r2SCAN+rVV10 run on WO(P2O7) [C2/m] finished: unit cell volume = 533.7 Å³, number of formula units Z = 4